DFT results

At the PET-OMat-S (machine-learned potential) level, Co2Ta3Nb3S12 (#150) shows a volume of the unit cell (20 atoms) of 339.8 Å³.
According to PET-OMat-S (machine-learned potential), 2H-silver aluminium oxide has a volume of the unit cell (8 atoms) of 90.88 Å³ and a volume per atom of 11.36 Å³.
At the OFR2 level, In4AsBi3 (P-43m) shows a volume of the unit cell (8 atoms) of 280.6 Å³.
At the r²SCAN level, LaIrH6 (#166) shows a volume of the unit cell (hexagonal axes) of 232.8 Å³ and a number of formula units Z of 3.
At the MACE-MPA-0 (machine-learned potential) level, KVO2 (#123) shows a volume of the unit cell (4 atoms) of 52.33 Å³ and a volume per atom of 13.08 Å³.
According to SevenNet-0+D3(BJ) (machine-learned potential), LuBiO3 (#62) has a volume of the unit cell (Z = 4) of 284.5 Å³ and a volume per atom of 14.22 Å³.
At the SevenNet-0 (machine-learned potential) level, Y2TaNbO8 (C2) shows a volume of the unit cell of 305.0 Å³ and a number of atoms in the cell of 24.
At the r²SCAN level, Zn4S2SeTe (#160) shows a volume of the unit cell (hexagonal axes) of 539.8 Å³, a number of formula units Z of 3 and a volume per atom of 22.49 Å³.
At the MACE-MPA-0 (machine-learned potential) level, HfZr2SiO8 (#38) shows a volume of the unit cell of 268.0 Å³, a number of atoms in the cell of 24 and a volume per atom of 11.17 Å³.
At the r²SCAN level, FeCo4Al3 (R-3m) shows a volume of the unit cell (hexagonal axes, Z = 3) of 272.2 Å³ and a volume per atom of 11.34 Å³.
According to MACE-MPA-0 (machine-learned potential), Ti2AlN MAX phase has a volume of the unit cell (8 atoms) of 105.5 Å³.
According to GGA-PBEsol, ZrMoN2 (#187) has a volume of the unit cell of 42.86 Å³ and a number of formula units Z of 1.
At the GGA-PBEsol level, TaNbSb2 (#44) shows a volume of the unit cell (8 atoms) of 165.4 Å³.
At the PBE0 level, K2Ca(CO3)2 (#166) shows a volume of the unit cell (hexagonal axes) of 462.3 Å³, a number of formula units Z of 3 and a volume per atom of 14.01 Å³.
At the GGA-PBEsol level, YBiO4 (C2/c) shows a volume of the unit cell (24 atoms) of 313.2 Å³ and a volume per atom of 13.05 Å³.
At the vdW-DF-cx level, vacancy-ordered double perovskite Cs2SnBr6 (Fm-3m) shows a volume of the unit cell (36 atoms) of 1258 Å³.
According to GGA-PBEsol, PdNiGeSi (#31) has a volume of the unit cell (8 atoms) of 111.4 Å³.
At the PBE+D3(BJ) level, MoReTe4 (#187) shows a volume of the unit cell of 145.3 Å³ and a number of atoms in the cell of 6.
According to r²SCAN, Sc3C (#167) has a volume of the unit cell (hexagonal axes, 24 atoms) of 459.8 Å³.
According to GGA-PBE, niobium monoarsenide (#109) has a volume of the unit cell of 143.5 Å³ and a number of formula units Z of 4.
According to vdW-DF, LuScSe2BrCl (#25) has a volume of the unit cell (Z = 1) of 172.7 Å³ and a volume per atom of 28.78 Å³.
According to GFN1-xTB (tight binding), SiSn (F-43m) has a volume of the unit cell of 219.5 Å³ and a number of atoms in the cell of 8.
At the AM05 level, KV2O4(IO3)3 (Ima2) shows a volume of the unit cell of 1147 Å³, a number of formula units Z of 4 and a volume per atom of 15.09 Å³.
At the r²SCAN level, Co2MnPd (#129) (remark: doubtful) shows a volume of the unit cell (8 atoms) of 101.2 Å³ and a volume per atom of 12.66 Å³.